Simulation summary

According to r2SCAN+rVV10, La6Sb2PTe3 (C2/m) has a cell volume V of 794.2 Å³ and a number of atoms in the cell of 24.